| Compound | Space group | Case | Functional | Remark | Result |
|---|---|---|---|---|---|
| MgMo₅S₈ | F4̄3m, no. 216 | - | MACE-MPA-0 (machine-learned potential) | - | lowest ω_opt(Γ) (< 0 if imaginary) 64.82 cm^-1 |
| Zn3SSe2 | P3m1 | - | PBEsol | - | lowest ω_opt(Γ) (< 0 if imaginary) 33.56 cm^-1 |
| Hg₇Cu | Fmmm, no. 69 | on the lattice of Ag7Cu | PET-OMAD-S (machine-learned potential) | - | lowest ω_opt(Γ) (< 0 if imaginary) 20.44 cm^-1 |
| Nb₆AlBi | Pm3̄, no. 200 | on the lattice of Nb6InBi | HSE06 | - | lowest ω_opt(Γ) (< 0 if imaginary) -92.80 cm^-1 |
| Sr₂CuZn | R3m, no. 160 | +3.6% uniaxial strain along [11-20], other dimensions held | r2SCAN | - | lowest ω_opt(Γ) (< 0 if imaginary) 62.04 cm^-1 |
| Al4PAs2Sb | R3m | +3% uniaxial strain along [0001] | r2SCAN | - | lowest ω_opt(Γ) (< 0 if imaginary) 54.25 cm^-1; lattice thermal conductivity at 300 K, averaged over x, y and z 34.29 W/mK; lattice thermal conductivity perpendicular to the c axis at 300 K 41.39 W/mK; orientation-averaged phonon thermal conductivity at 300 K for isotopically pure material 34.66 W/mK |
| InAlAsSb | P4̄m2, no. 115 | - | r2SCAN | - | lowest ω_opt(Γ) (< 0 if imaginary) 41.24 cm^-1; lattice thermal conductivity at 300 K, averaged over x, y and z 13.06 W/mK; lattice thermal conductivity perpendicular to the c axis at 300 K 15.22 W/mK; c-axis component of the lattice thermal conductivity tensor at 300 K 8.737 W/mK; orientation-averaged phonon thermal conductivity at 300 K for isotopically pure material 13.16 W/mK |
| KHBr₂ | R3̄m, no. 166 | - | vdW-DF2 | doubtful: it relaxed to a cell whose proportions differ from the given one's by over 8% | lowest ω_opt(Γ) (< 0 if imaginary) 57.37 cm^-1 |
| TlIn₃H₄S₄ | P1, no. 1 | - | MACE-MPA-0+D3(BJ) (machine-learned potential) | - | lowest ω_opt(Γ) (< 0 if imaginary) 39.98 cm^-1 |
| NaAgF6 | R-3m | at 1.5 GPa | PBEsol | - | lowest ω_opt(Γ) (< 0 if imaginary) -62.29 cm^-1; relative permittivity εr (electronic contribution, averaged over directions) 3.839; polarization-averaged long-wavelength refractive index 1.959 |
| Ag₂BiAsO₆ | C2, no. 5 | - | PET-OMat-S (machine-learned potential) | - | lowest ω_opt(Γ) (< 0 if imaginary) 57.38 cm^-1 |
| LiCa4P3N6 | Im-3m | on the lattice of LiCa4B3N6 | PBEsol | - | lowest ω_opt(Γ) (< 0 if imaginary) -630.9 cm^-1 |
| NbPt₂ | Immm, no. 71 | +3% uniaxial strain along [010] | HSE06 | - | lowest ω_opt(Γ) (< 0 if imaginary) 100.2 cm^-1 |
| rocksalt indium monoselenide | Fm3̄m, no. 225 | +0.75% biaxial strain in the (001) plane | HSE06 | - | lowest ω_opt(Γ) (< 0 if imaginary) 76.61 cm^-1 |
| Sr₂AuCu | Fm3̄m, no. 225 | - | SevenNet-l3i5 (machine-learned potential) | - | lowest ω_opt(Γ) (< 0 if imaginary) 30.32 cm^-1 |
| BaBi₂ | C2/m, no. 12 | - | PBEsol | - | lowest ω_opt(Γ) (< 0 if imaginary) 27.98 cm^-1 |
| MoSi₂C₃ | Imm2, no. 44 | - | HSE06 | - | lowest ω_opt(Γ) (< 0 if imaginary) 192.2 cm^-1 |
| Sn₂Si₃C₃ | Pm, no. 6 | on the lattice of Ge2Si3C3 | PET-OMat-S (machine-learned potential) | - | lowest ω_opt(Γ) (< 0 if imaginary) 63.45 cm^-1 |
| La₂ZnCu₃ | Pmm2, no. 25 | - | PET-OMat-S (machine-learned potential) | - | lowest ω_opt(Γ) (< 0 if imaginary) 61.73 cm^-1 |
| Al₃PAs₂ | Imm2, no. 44 | +1.5% biaxial strain in the (001) plane | r2SCAN | - | lowest ω_opt(Γ) (< 0 if imaginary) 106.9 cm^-1; lattice thermal conductivity at 300 K, averaged over x, y and z 53.60 W/mK; orientation-averaged phonon thermal conductivity at 300 K for isotopically pure material 53.60 W/mK |
| Cd₃Hg₃S₄Te₂ | P3m1, no. 156 | - | Stillinger-Weber (force field) | - | lowest ω_opt(Γ) (< 0 if imaginary) 26.00 cm^-1 |
| PbTi₂O₅ | Pmmn, no. 59 | - | PET-MAD-S 1.6 (machine-learned potential) | - | lowest ω_opt(Γ) (< 0 if imaginary) 30.29 cm^-1 |
| cesium hexachloroantimonate | R3̄, no. 148 | +2.4% biaxial strain in the (0001) plane, other dimensions held | r2SCAN | - | lowest ω_opt(Γ) (< 0 if imaginary) 31.71 cm^-1; relative permittivity εr (electronic contribution, averaged over directions) 2.757; polarization-averaged long-wavelength refractive index 1.660; linear birefringence (e-ray index minus o-ray index) 0.033 |
| C₇H₄Cl₂O | P2₁, no. 4 | - | rVV10 | - | lowest ω_opt(Γ) (< 0 if imaginary) 24.00 cm^-1 |
| CdI2-type tin diselenide | - | at 2 GPa | rVV10 | - | lowest ω_opt(Γ) (< 0 if imaginary) 128.9 cm^-1 |
| Sr₂SnI₆ | C2/m, no. 12 | - | HSE06+D3(BJ) | - | lowest ω_opt(Γ) (< 0 if imaginary) 17.83 cm^-1 |
| LuSc3S4F4 | I4mm | +1.5% biaxial strain in the (110) plane | r2SCAN | - | lowest ω_opt(Γ) (< 0 if imaginary) 77.29 cm^-1 |
| Fe₃Ni₄Si | I4/mmm, no. 139 | - | PBEsol | - | lowest ω_opt(Γ) (< 0 if imaginary) 142.8 cm^-1 |
| AgRh₂CoAl₄ | R3̄m, no. 166 | - | MACE-MPA-0 (machine-learned potential) | - | lowest ω_opt(Γ) (< 0 if imaginary) 103.4 cm^-1 |
| In₂SnTeO₈ | Cmmm, no. 65 | at 4 GPa | PBEsol | - | lowest ω_opt(Γ) (< 0 if imaginary) 54.94 cm^-1 |
| Cd2Zn3S2Te3 | R3m | - | Stillinger-Weber (force field) | - | lowest ω_opt(Γ) (< 0 if imaginary) 36.53 cm^-1 |
| Mn₃Al₂Sn | P3̄m1, no. 164 | - | MACE-MPA-0 (machine-learned potential) | - | lowest ω_opt(Γ) (< 0 if imaginary) 97.27 cm^-1 |